Within DFT (r2SCAN), Ni2GeSi [P2_1/m, monoclinic] is found to have a phonon energy at which the cumulative resistivity at 77 K reaches 50% of its total of 16 meV.